DFT results

antifluorite SnMg₂ | DFT (r2SCAN) | mean Bader charge (Mg): 1.52 e | mean Bader charge (Sn): -3.03 e
Al₃Ta₄Ti₂C₃ (C2/c, no. 15) | DFT (r2SCAN) | mean Bader charge (Ti): 1.43 e | mean Bader charge (Ta): 1.06 e | mean Bader charge (Al): -0.37 e | mean Bader charge (C): -2.00 e
ZrSc₃P₃ (P2₁3, no. 198) | DFT (r2SCAN) | mean Bader charge (Sc): 1.50 e | mean Bader charge (Zr): 1.42 e | mean Bader charge (P): -1.97 e
La2Zn3Ga (Fmmm) | DFT (r2SCAN) | mean Bader charge (La): 1.42 e | mean Bader charge (Zn): -0.62 e | mean Bader charge (Ga): -0.98 e